Simulation summary

Crystal & Symmetry & Case & Theory & Remark & Result \\
\hline
NiCu6Ga & I4/mmm & - & r²SCAN & - & reflectance (450 nm) 59 %; reflectance (550 nm) 66 %; reflectance (633 nm) 69 %; reflectance (650 nm) 70 % \\
triclinic MgNi$_{4}$CoO$_{8}$ & #2 & - & r2SCAN+U & - & magnetisation 0.083 T \\
rhombohedral RbSnP & #160 & - & MVS & - & hole mass (harmonic mean over directions) 0.455 m_e \\
TiSi on Si(111), with segregated Pd & - & - & r2SCAN with HSE06 band edges & this method failed its lab check & electron barrier 0.46 eV; hole barrier 0.66 eV \\
monoclinic AlIr$_{5}$V$_{6}$O$_{24}$ & #12 & - & r2SCAN+U & - & calculated band gap 0.98 eV \\
rhombohedral Mg$_{3}$In$_{2}$Se$_{6}$ & #146 & conduction electrons & HSE06 with spin–orbit coupling & - & Seebeck coefficient at 900 K (doping 1e+18 per cm³) -437 μV/K; Seebeck coefficient at 900 K (doping 1e+19 per cm³) -245 μV/K; Seebeck coefficient at 900 K (doping 1e+20 per cm³) -92 μV/K \\
tetragonal Ca$_{2}$Zn$_{7}$Ga & #115 & - & r²SCAN & - & elastic constant (C11) 93.0 GPa; elastic constant (C12) 29.9 GPa; elastic constant (C13) 60.5 GPa; elastic constant (C33) 84.6 GPa; elastic constant (C44) 29.9 GPa; elastic constant (C66) 26.4 GPa \\
orthorhombic FeAt$_{2}$ & #72 & - & r2SCAN+rVV10 & - & electrons per atom (filled shells, Fe 3d) 6.5; band centre from the valence band top (filled shells, Fe 3d) -3.18 eV; electrons per atom (filled shells, At 6p) 5.3; band centre from the valence band top (filled shells, At 6p) -2.54 eV \\
cubic KBr(110) on an orthorhombic La$_{2}$TiO$_{5}$(001) substrate & - & - & r2SCAN+rVV10 & - & work of separation 0.485 J/m²; shortest distance across 2.62 Å; interface dipole -0.493 eV \\
orthorhombic V$_{2}$PdPt & #65 & - & r²SCAN & - & states at the Fermi level 0.91 per eV per atom \\
rhombohedral Ba$_{2}$Re$_{6}$S$_{11}$ & #167 & - & r²SCAN & - & field gradient Vzz (Ba) -5.36 ×10²¹ V/m²; field gradient's asymmetry (Ba) 0.00; quadrupole coupling size (Ba) 30.6 MHz; highest NQR line (Ba) 15.3 MHz; field gradient Vzz (Re) 9.68 ×10²¹ V/m²; field gradient's asymmetry (Re) 0.64 \\
orthorhombic C$_{8}$H$_{4}$BrNO$_{3}$ & #33 & - & r2SCAN with spin–orbit coupling & - & valence spin splitting 14 meV; conduction spin splitting 0.00 meV \\
rhombohedral KSmS$_{2}$ & #166 & at a temperature of 300 K & r2SCAN+rVV10 & - & lattice thermal conductivity within one 100 nm grain (a) 4.2 W/(m K); lattice thermal conductivity within one 100 nm grain (b) 4.2 W/(m K); lattice thermal conductivity within one 100 nm grain (c) 1.6 W/(m K) \\
MgNi & Pm-3m & - & r²SCAN & - & net magnetic moment 0.10 μB per atom \\
tetragonal Nb$_{2}$MoReAu$_{2}$ & #99 & - & r²SCAN & - & density 14.20 g/cm³; cohesive energy 5.53 eV/atom; states at Fermi level 1.018 per eV per atom \\
tetragonal MgInGaTe$_{4}$ & #82 & - & r2SCAN with spin–orbit coupling & - & undoped Seebeck coefficient (900 K) -63 μV/K \\